TlBeCrTe3 [P21/m] was studied in r2SCAN+rVV10, where its distance to the convex hull equals 58 meV atom⁻¹, its cohesive energy (E_coh) equals 3.30 eV/atom, its ρ equals 6.53 g/cm³ and its SOC-corrected formation energy equals -0.355 eV/atom.

Within r2SCAN+U, trigonal NaMgUCl6 [P-31c, No. 163] is found to have a distance to the convex hull of 46 meV atom⁻¹ and a ρ of 3.40 g/cm³.

Within r2SCAN+rVV10, C12H15N7O2 [P21/m] is found to have a distance to the convex hull of 138 meV atom⁻¹, a cohesive energy (E_coh) of 4.85 eV/atom and a ρ of 1.56 g/cm³.

Within r2SCAN+rVV10, rhombohedral HgIn2NpCl6 [R3, No. 146] is found to have a distance to the convex hull of 172 meV atom⁻¹, a cohesive energy (E_coh) of 3.32 eV/atom, a ρ of 4.22 g/cm³ and a SOC-corrected formation energy of -1.427 eV/atom.